{"compound": "In2MgY", "space_group": "P4/mmm, no. 123", "method": "DFT (r2SCAN)", "energy above hull (E_hull) [meV/atom]": 0.0, "energy of cohesion [eV per atom]": 3.17, "total density of states (TDOS) at EF [per eV per atom]": 0.29, "γ_bare [mJ/(mol K²)]": 2.76, "theoretical density [g/cc]": 5.94}